DFT results

DFT (PBEsol) predicts that the CsC2N5(001) surface (space group C2/c, No. 15) (slab thickness = 15.0 Å) has a surface electron affinity χ of 2.3 eV.
hybrid DFT (HSE06) predicts that the (11-20) surface of magnesium manganese gallium oxide MgMnGa2O6 (space group R3, No. 146) (O termination above O, O and MgMnGa2, from the bulk band edges) has a surface electron affinity χ of 4.5 eV.
hybrid DFT (HSE06) predicts that the monoclinic cesium bisulfate(010) surface (H termination above half a layer of O, O and CsS, from the bulk band edges) has a surface electron affinity χ of 0.0 eV.
hybrid DFT (HSE06) gives the (011) surface of Ca2SnSe3 (space group Immm) (ending in half a plane of Sn over Se, from the bulk band edges) a surface electron affinity χ of 2.9 eV.
DFT (r2SCAN) gives the InAlBP3(11-20) surface (space group P3m1, No. 156) (slab thickness = 7.4 Å) a surface electron affinity χ of 4.3 eV.
hybrid DFT (HSE06) predicts that the (001) surface of Cs3(HSeO4)(SeO4) (space group P2_1/m, No. 11) (O termination above Cs, from the bulk band edges) has a surface electron affinity χ of 1.4 eV.
r2SCAN+U predicts that the (110) surface of Rb2Mn3O4 (space group C2/c) (ending in Rb over O, from the bulk band edges) has a surface electron affinity χ of 0.4 eV.
DFT (PBEsol) gives the silver aluminate(110) surface (space group I-42d, No. 122) (slab thickness = 10.5 Å) a surface electron affinity χ of 5.1 eV.
r2SCAN+rVV10 gives the (110) surface of BaTe2 (space group I4/mcm) (ending in half a plane of Te over Te, from the bulk band edges) a surface electron affinity χ of 3.9 eV.
DFT (r2SCAN) gives the (110) surface of silver niobium oxide AgNb3O8 (space group Ibam, No. 72) (O termination above O and 2 O, from the bulk band edges) a surface electron affinity χ of 5.6 eV.
r2SCAN+rVV10 predicts that the (10-10) surface of lanthanum copper tin selenide La3CuSnSe7 (space group P6_3, No. 173) (half a layer of Cu termination above Se, from the bulk band edges) has a surface electron affinity χ of 3.8 eV.
hybrid DFT (HSE06) predicts that the orthorhombic strontium stannate(001) surface (space group Pnma, No. 62) (slab thickness = 5.7 Å) has a surface electron affinity χ of 2.5 eV.
r2SCAN+rVV10 predicts that the In3SbS6(101) surface (space group P2_1/m, No. 11) (half a layer of Sb termination above 3 S, from the bulk band edges) has a surface electron affinity χ of 4.0 eV.
HISS gives a free-standing 2D crystal of Ti2Sn3S4Se6 (space group Cm, No. 8) (2-layer) (remark: doubtful) a surface electron affinity χ of 5.4 eV.
hybrid DFT (HSE06) predicts that the Cu2HgSiS3Se(010) surface (space group Cm, No. 8) (slab thickness = 3.9 Å) has a surface electron affinity χ of 4.1 eV.
hybrid DFT (HSE06) predicts that the (211) surface of MgAs2 (space group I4122) (ending in half a plane of As over Mg, from the bulk band edges) has a surface electron affinity χ of 4.2 eV.
DFT (r2SCAN) predicts that the (10-11) surface of barium lanthanum iron oxide Ba2LaFe3O9 (space group P-3m1, No. 164) (Ba termination above O, from the bulk band edges) has a surface electron affinity χ of 3.9 eV.
MGGAC predicts that a free-standing 2D crystal of BiInSb2Te6 (space group Pm, No. 6) (layer count 1) (remark: doubtful) has a surface electron affinity χ of 4.8 eV.
hybrid DFT (HSE06) gives the (103) surface of BiInS3 (space group Pnma) (ending in BiS over S, 3 S, InS and BiIn, from the bulk band edges) a surface electron affinity χ of 3.6 eV.
DFT (r2SCAN) predicts that the yttrium oxycyanamide(01-11) surface (space group P-3m1, No. 164) (O termination above N, from the bulk band edges) has a surface electron affinity χ of 1.5 eV.
GAM predicts that the Rb2P2MnS6(010) surface (space group P2_1/c, No. 14) (slab thickness = 6.1 Å) has a surface electron affinity χ of 2.4 eV.
DFT (PBEsol) predicts that the NaGeBiTe3(11-20) surface (space group P3m1, No. 156) (slab thickness = 6.5 Å) has a surface electron affinity χ of 4.1 eV.
DFT (r2SCAN) gives the (001) surface of mercury zinc sulfide HgZnS2 (space group P-4m2, No. 115) (half a layer of Hg termination above S, from the bulk band edges) a surface electron affinity χ of 4.7 eV.
DFT (r2SCAN) gives the (10-11) surface of strontium vanadate fluorapatite (Sr5V3O12F) (half a layer of O termination above Sr, O, half a layer of O and SrVO, from the bulk band edges) a surface electron affinity χ of 1.9 eV.